Computed values

Task: estimate the r2SCAN+D3(BJ)-ATM result for As2Ca2Sr (P-3m1, No. 164) (-2.4% equibiaxial strain in (0001)).
Answer: lowest optical phonon frequency at Γ (imaginary shown as negative) 99.82 1/cm, ⟨ε_∞⟩ 6.399, static refractive index n(0) averaged over directions 2.530 and birefringence n_∥ − n_⊥ relative to the optic axis 0.068

Q: What does HSE06+D3(BJ) give for C2N2S3 (Pnma, No. 62)?
A: The lowest optical phonon frequency at Γ (imaginary shown as negative) is 38.07 1/cm.

Q: What does DFT-PBEsol give for GePbPt2Sr (P4/nmm, No. 129)?
A: The lowest optical phonon frequency at Γ (imaginary shown as negative) is -44.13 1/cm.

Q: What does DFT-PBEsol give for MgHfO3 (magnesium hafnate) (R32, No. 155)?
A: The lowest optical phonon frequency at Γ (imaginary shown as negative) is 158.6 1/cm, the ⟨ε_∞⟩ is 4.019, the direction-averaged lattice contribution to the thermal conductivity at 300 K is 10.52 W/(m·K), the phonon thermal conductivity perpendicular to the c-axis at 300 K is 9.461 W/(m·K), the c-axis lattice thermal conductivity at 300 K is 12.64 W/(m·K) and the lattice thermal conductivity (κ_xx + κ_yy + κ_zz)/3 at 300 K with one isotope per element is 10.58 W/(m·K).

Task: estimate the DFT-PBEsol result for MgScTi (P3m1, No. 156).
Answer: lowest optical phonon frequency at Γ (imaginary shown as negative) 102.9 1/cm, ρ_ph(300 K) in the ab plane 115.8 μΩ-cm, 300 K lattice-scattering resistivity along c 147.4 μΩ-cm, dimensionless electron–phonon coupling λ_el-ph 0.552 and electronic mean free path at T = 300 K 2.162 nm

Q: What does rVV10 give for Se6SnZr2 (P-3m1, No. 164)?
A: The lowest optical phonon frequency at Γ (imaginary shown as negative) is 19.28 1/cm.

Q: What does DFT-PBEsol give for NiAs-type NbS (P63/mmc) (+3% biaxial strain in the (10-10) plane)?
A: The lowest optical phonon frequency at Γ (imaginary shown as negative) is 123.8 1/cm.

Task: estimate the PET-OMat-S (machine-learned potential) result for AuCoPdSn2 (P3m1, No. 156).
Answer: lowest optical phonon frequency at Γ (imaginary shown as negative) 68.37 1/cm

Task: estimate the SevenNet-0 (machine-learned potential) result for Hf2IrPd (C2/m, No. 12).
Answer: lowest optical phonon frequency at Γ (imaginary shown as negative) 61.00 1/cm

Q: What does MACE-MPA-0 (machine-learned potential) give for AlNiRuTa (P4mm, No. 99) (remark: doubtful: it relaxed to a cell whose proportions differ from the given one's by over 8%)?
A: The lowest optical phonon frequency at Γ (imaginary shown as negative) is 116.7 1/cm.

Q: What does DFT (r2SCAN) give for Ba3MoO6 (C2/m, No. 12) (+1.5% equibiaxial strain in (001))?
A: The lowest optical phonon frequency at Γ (imaginary shown as negative) is 52.71 1/cm, the ⟨ε_∞⟩ is 4.453 and the static refractive index n(0) averaged over directions is 2.110.

Q: What does MACE-MPA-0 (machine-learned potential) give for AlBGa2P4 (Amm2, No. 38)?
A: The lowest optical phonon frequency at Γ (imaginary shown as negative) is 86.73 1/cm.

Task: estimate the DFT (r2SCAN) result for WPt3In2 (P4/mmm).
Answer: lowest optical phonon frequency at Γ (imaginary shown as negative) 35.28 1/cm

Q: What does PET-OMat-S (machine-learned potential) give for Mg2C (dimagnesium carbide) (Fm-3m, No. 225)?
A: The lowest optical phonon frequency at Γ (imaginary shown as negative) is 362.4 1/cm.

Q: What does rigid-ion Morse (force field) give for wadsleyite (magnesium orthosilicate) (Imma, No. 74)?
A: The lowest optical phonon frequency at Γ (imaginary shown as negative) is 196.6 1/cm.

Q: What does DFT-PBEsol give for wurtzite magnesium telluride (under +3% shear between [11-20] and [1-100])?
A: The lowest optical phonon frequency at Γ (imaginary shown as negative) is 35.70 1/cm, the ⟨ε_∞⟩ is 5.602 and the static refractive index n(0) averaged over directions is 2.367.

Q: What does rVV10 give for CrCu2S4 (I-42m, No. 121) (at 4 GPa)?
A: The lowest optical phonon frequency at Γ (imaginary shown as negative) is 92.39 1/cm.

Q: What does DFT (r2SCAN) give for Ba2LaNbO6 (R-3, No. 148) (-1.6% equibiaxial strain in (0001))?
A: The lowest optical phonon frequency at Γ (imaginary shown as negative) is -52.52 1/cm, the ⟨ε_∞⟩ is 4.489, the static refractive index n(0) averaged over directions is 2.119 and the birefringence n_∥ − n_⊥ relative to the optic axis is -0.023.

Q: What does hybrid DFT (HSE06) give for BiZr2 (I4/mmm, No. 139) (in the unit cell of Ti2Bi)?
A: The lowest optical phonon frequency at Γ (imaginary shown as negative) is 63.61 1/cm.

Task: estimate the rVV10 result for Ge2S3 (R-3, No. 148) (under uniaxial strain of -2% in the [0001] direction).
Answer: lowest optical phonon frequency at Γ (imaginary shown as negative) 73.40 1/cm

Q: What does DFT (r2SCAN) give for CrF6Sb (R-3, No. 148) (remark: doubtful: it relaxed to a cell whose proportions differ from the given one's by over 8%)?
A: The lowest optical phonon frequency at Γ (imaginary shown as negative) is 114.8 1/cm.

Q: What does SevenNet-l3i5 (machine-learned potential) give for SrCdO2 (R-3m)?
A: The lowest optical phonon frequency at Γ (imaginary shown as negative) is 89.71 1/cm.

Q: What does PET-OMat-S (machine-learned potential) give for Pd5Au (P4/mmm)?
A: The lowest optical phonon frequency at Γ (imaginary shown as negative) is 55.73 1/cm.

Q: What does MACE-MPA-0 (machine-learned potential) give for Cu2GaInTe4 (I-4, No. 82) (+0.75% equibiaxial strain in (110))?
A: The lowest optical phonon frequency at Γ (imaginary shown as negative) is 55.18 1/cm.

Q: What does MACE-MPA-0 (machine-learned potential) give for InB3Sb2As2 (Amm2) (-4.5% biaxial strain in the (001) plane)?
A: The lowest optical phonon frequency at Γ (imaginary shown as negative) is 40.66 1/cm.

Task: estimate the hybrid DFT (HSE06) result for ZrAgAl (P-6m2) (+1.5% uniaxial strain along [0001], other dimensions held).
Answer: lowest optical phonon frequency at Γ (imaginary shown as negative) 108.0 1/cm

Q: What does DFT (r2SCAN) give for Al5P3Sb2 (R3m, No. 160) (-1.5% equibiaxial strain in (10-10))?
A: The lowest optical phonon frequency at Γ (imaginary shown as negative) is 42.05 1/cm.

Q: What does PET-MAD-S 1.6 (machine-learned potential) give for Al4NP2Bi (P-4m2) (on the lattice of Al4NP2Sb)?
A: The lowest optical phonon frequency at Γ (imaginary shown as negative) is 49.90 1/cm.

Q: What does DFT (r2SCAN) give for CuScTe2 (R3m, No. 160)?
A: The lowest optical phonon frequency at Γ (imaginary shown as negative) is 27.29 1/cm.

Task: estimate the DFT-PBEsol result for Rh3SrZn2 (P6/mmm, No. 191).
Answer: lowest optical phonon frequency at Γ (imaginary shown as negative) 37.24 1/cm

Q: What does DFT-PBEsol give for Al3AsInSb3 (Cm, No. 8) (+2% equibiaxial strain in (001))?
A: The lowest optical phonon frequency at Γ (imaginary shown as negative) is 39.28 1/cm.

Q: What does HSE12 give for Cu3Ir4 (R3, No. 146) (at 20 GPa)?
A: The lowest optical phonon frequency at Γ (imaginary shown as negative) is 118.2 1/cm.